Ca3N2 (Pbcn) was studied in r2SCAN shifted to the HSE06 gap, where its refractive index along the a axis at 589 nm equals 2.57, its refractive index for 589 nm light polarised parallel to the b-axis equals 2.53 and its refractive index at 589 nm for light polarized along c equals 2.60.
Holes in Ba6ZrO8 (Fm-3m) was studied in HSE06 with spin–orbit coupling, where its Seebeck coefficient α for a doping density of 1e+18/cm³ at 600 K equals 774 μV K⁻¹, its Seebeck coefficient α for a doping density of 1e+19/cm³ at 600 K equals 576 μV K⁻¹, its Seebeck coefficient α for a doping density of 1e+20/cm³ at 600 K equals 380 μV K⁻¹ and its Seebeck coefficient α for a doping density of 1e+21/cm³ at 600 K equals 194 μV K⁻¹.
Pd3Ge (P63/mmc) was studied in PET-OMat-S (machine-learned potential), where its cell volume per atom equals 15.2 Å³ per atom.
Within HSE06 with spin–orbit coupling, n-type carriers in triclinic RhPS4 (P-1) is found to have a Seebeck coefficient α for a doping density of 1e+18/cm³ at 300 K of -569 μV K⁻¹, a Seebeck coefficient α for a doping density of 1e+19/cm³ at 300 K of -373 μV K⁻¹, a Seebeck coefficient α for a doping density of 1e+20/cm³ at 300 K of -190 μV K⁻¹ and a Seebeck coefficient α for a doping density of 1e+21/cm³ at 300 K of -67 μV K⁻¹.
Within r²SCAN, monoclinic TcO2 is found to have a B/G of 2.04, a longitudinal wave velocity of 7.18 km s⁻¹, a sound velocity vT (shear mode) of 3.91 km s⁻¹, a vm of 4.36 km s⁻¹, a Debye characteristic temperature of 587 K and a lower limit of lattice thermal conductivity of 1.7 W/mK.
Within r2SCAN+rVV10, La2PBr2 (P-3m1) is found to have a volume-specific absorption cross-section σ_abs/V of a small sphere in H₂O (400–700 nm) of 9.1 μm²/μm³ and a volume-specific absorption cross-section σ_abs/V of a small sphere in H₂O (700–1350 nm) of 17 μm²/μm³.
Within r²SCAN, Mn2CrAl (Fm-3m) is found to have a real part of the dielectric constant at a wavelength of 633 nm of 1.9 and an imaginary part of the dielectric constant at a wavelength of 633 nm of 11.
Within HSE06+BSE, fluorite CeO2 (remark: doubtful) is found to have a ground-state direct-exciton binding energy of 0.425 eV, an optical gap (lowest bright exciton) of 3.240 eV and a refractive index n at 589 nm with electron-hole interaction of 2.726. In experiments on it, the refractive index is 2.2 (fluorite, infrared).
Within r²SCAN, orthorhombic Fe5As (Cmmm) is found to have a DOS(EF) of 0.66 per eV per atom.
orthorhombic LaYGa2O6 (Pmc21) (absolute temperature 600 K) was studied in r²SCAN, where its 100 × F_cubic/F_harmonic at classical thermal displacements equals 20, its percent 4-phonon contribution to τ⁻¹ of heat-carrying phonons equals 8 and its coherences' conductivity κC as a percentage of total lattice thermal conductivity equals 30.
Within r2SCAN+rVV10, TlHP2O7 (P21/c) is found to have a K0 of 55 GPa.
triclinic C15H16N2O2 (P-1) was studied in HSE06, where its calculated band-gap energy equals 3.97 eV.